Calculations on MgZn3Te4 in #121 with PBEsol, with HSE06's band energies yield a weighted electron mobility, the mobility times the density-of-states mass to the power 3/2 of 44 cm²/(V s) and an electron mobility along c, where the crystal is tetragonal, trigonal or hexagonal of 830 cm²/(V s).